La(OH)2Cl (space group Pnma) by r2SCAN meta-GGA => E above hull 0.0 meV per atom, E$_{coh}$ 4.91 eV per atom, density ρ 4.32 g/cc
C12H10ClFN2O2 (space group P-1) by r²SCAN+rVV10 => E above hull 279 meV per atom, E$_{coh}$ 5.03 eV per atom, density ρ 1.59 g/cc
BaNi(SeO4)2 (space group R-3) by r²SCAN+U => E above hull 21 meV per atom, density ρ 4.90 g/cc
Fe$_2$GdO$_6$Y (space group No. 26) by r²SCAN+U => E above hull 1 meV per atom, density ρ 6.60 g/cc